{"compound": "Cu2Li4O5Pd", "space_group": "Pmmm, No. 47", "method": "DFT-r2SCAN", "cell volume V (12 atoms) [Å³]": 127.2}
{"compound": "dicesium hexachloroiridate", "space_group": "I4/mmm, No. 139", "method": "r²SCAN+rVV10", "volume of the conventional unit cell [Å³]": 518.0, "number of atoms in the cell": 18, "volume per atom [Å³]": 28.78}
{"compound": "Cd2Hg3STe4", "space_group": "R3m", "method": "DFT-PBEsol", "cell volume (hexagonal axes) [Å³]": 971.1, "number of atoms in the cell": 30}
{"compound": "AtCu", "space_group": "F-43m, No. 216", "method": "SOGGA", "cell volume [Å³]": 229.7, "number of formula units Z": 4}
{"compound": "InScYZn", "space_group": "P4_2/mmc, No. 131", "method": "DFT (LDA)", "unit cell volume (8 atoms) [Å³]": 168.9}
{"compound": "ZnCdS4", "space_group": "P21/c", "method": "SCAN+rVV10", "volume of the conventional unit cell [Å³]": 228.1, "number of atoms in the cell": 12}
{"compound": "BePr3PSe4", "space_group": "P-43m", "method": "DFT-PBEsol", "cell volume V [Å³]": 237.9, "number of atoms in the cell": 9}
{"compound": "LiScSe2", "space_group": "Imma, No. 74", "method": "SevenNet-l3i5+D3(BJ) (machine-learned potential)", "volume of the conventional unit cell (Z = 4) [Å³]": 314.4}